First-principles data

| Formula | Space group | Case | Theory | Result |
|---|---|---|---|---|
| MgCu4Sn-type MgLuNi4 | - | - | PET-OMat-S (machine-learned potential) | mean atomic volume 14 Å3/atom |
| Pd5TlAs | P4/mmm | - | DFT-r2SCAN | K0 152 GPa |
| Pa-3 PdSb2(111) on Fddd TiSi2(001) | - | - | r²SCAN+rVV10 | shortest distance across the interface 2.32 angstrom |
| RbAuO2 | Cmcm | at 600 kelvin | DFT-r2SCAN | cubic-to-harmonic force ratio in percent at classical thermal displacements 22; 100 × τ_4ph⁻¹/τ_total⁻¹ for heat-carrying modes 24; coherence contribution to lattice thermal conductivity in percent 10 |
| Ca3Cu3Ge | C2/m | - | DFT-r2SCAN | abs. cross section per particle volume (small sphere in water, 400–700 nm) 29 μm²/μm³; abs. cross section per particle volume (small sphere in water, 700–1350 nm) 6.7 μm²/μm³ |
| Nb4SnSiC2 | P-6m2 | - | DFT-r2SCAN | density of states at the Fermi level with spin-orbit coupling 0.50 per eV per atom |
| Cr4GeTe8 | F-43m | at 600 kelvin | r²SCAN+rVV10 | cubic-to-harmonic force ratio in percent at classical thermal displacements 29; 100 × τ_4ph⁻¹/τ_total⁻¹ for heat-carrying modes 10; coherence contribution to lattice thermal conductivity in percent 5 |
| phenakite (beryllium silicate) | - | temperature: 300 | DFT-r2SCAN | lattice thermal conductivity along the most conductive direction at room temperature (BTE, r2SCAN) 85.17 W m⁻¹ K⁻¹; average lattice thermal conductivity κL at room temperature without isotope scattering (Boltzmann transport equation, r2SCAN) 63.83 W m⁻¹ K⁻¹; proportion of heat-carrying phonon scattering due to four-phonon interactions in an r2SCAN BTE calculation at room temperature 2.0 %; phonon mean-free-path at a normalised accumulated thermal conductivity of 0.5 at room temperature (Peierls–Boltzmann equation, r²SCAN) 172.0 nm; κL along a at room temperature (BTE, r2SCAN) 52.35 W m⁻¹ K⁻¹; component of the lattice thermal conductivity tensor along b at room temperature (DFT-r2SCAN, BTE) 52.35 W m⁻¹ K⁻¹ |
| Cs3SrCd2Cl9 | P-3m1 | - | r²SCAN+rVV10 | occupation n_5p per Cs atom 6.0; occupied Cs 5p band centre relative to the VBM -5.91 eV; occupation n_4d per Cd atom 10; occupied Cd 4d band centre relative to the VBM -6.37 eV; occupation n_3p per Cl atom 5.8; occupied Cl 3p band centre relative to the VBM -0.99 eV |
| AgCuInF6(001) | C2/c | outermost layer a half-occupied layer of Ag, subsurface F, from the bulk band edges | DFT-HSE06 | surface ionization potential (IP) 7.3 eV |
| Mn4FeAl5 | C2/m | - | DFT-r2SCAN | largest atomic magnetic moment 3.20 μ_B; μ_0M_s 0.00 T; absolute value of the spin polarization at EF 0.00 %; FM stabilisation energy against the most favourable competing order -36 meV per magnetic atom |
| Nb6NiGa2 | P-62m | - | DFT-r2SCAN | density of states at the Fermi level 0.69 per eV per atom |
| Ca2PtAu3Ga4 | P-4m2 | - | DFT-r2SCAN | density of states at the Fermi level 0.38 per eV per atom |
| film of In2Si2O7 (010) (C2/m) on SnO2 (110) (P42/mnm) | - | - | r²SCAN+rVV10 with HSE06 band edges | valence band offset Ev(In2Si2O7) − Ev(SnO2) 0.104 eV; conduction band offset Ec(In2Si2O7) − Ec(SnO2) 2.03 eV |
| ZrTi2Cu2Zn2 | C2/m | - | DFT-r2SCAN | ρλ along the worst axis 25.5 ×10⁻¹⁶ Ω m² |
| Ti2N2O | I4/mmm | - | DFT (LDA) | mean atomic volume 14 Å3/atom |